- tetragonal Br2 Ca3 Cu2 O4 [I4/mmm, tetragonal]: r2SCAN+rVV10 percentage lattice strain Δa/a at 1% volume dilatation 0.06, Δc/c (%) per 1% ΔV/V 0.88
- orthorhombic Na1 O8 Ta3 [Ibam, orthorhombic]: r²SCAN percentage lattice strain Δa/a at 1% volume dilatation 0.40, Δb/b (%) per 1% ΔV/V 0.18, Δc/c (%) per 1% ΔV/V 0.41
- orthorhombic Ag2 Ba1 Se4 Sn1 [I222, orthorhombic]: r2SCAN+rVV10 percentage lattice strain Δa/a at 1% volume dilatation 0.03, Δb/b (%) per 1% ΔV/V 0.48, Δc/c (%) per 1% ΔV/V 0.50
- ZrTiN2 [R-3m]: r²SCAN percentage lattice strain Δa/a at 1% volume dilatation 0.35, Δc/c (%) per 1% ΔV/V 0.31
- SrCu2Sb2 [P4/nmm]: r²SCAN percentage lattice strain Δa/a at 1% volume dilatation 0.34, Δc/c (%) per 1% ΔV/V 0.32
- hexagonal Ga1 Hf5 Sb3 [P6<sub>3</sub>/mcm, hexagonal]: r²SCAN percentage lattice strain Δa/a at 1% volume dilatation 0.34, Δc/c (%) per 1% ΔV/V 0.32
- Rb2MgH4 [Pnma]: r²SCAN percentage lattice strain Δa/a at 1% volume dilatation 0.23, Δb/b (%) per 1% ΔV/V 0.38, Δc/c (%) per 1% ΔV/V 0.38
- beta-Mg<sub>2</sub>P<sub>2</sub>O<sub>7</sub>: r²SCAN percentage lattice strain Δa/a at 1% volume dilatation 0.38, Δb/b (%) per 1% ΔV/V 0.38, Δc/c (%) per 1% ΔV/V 0.29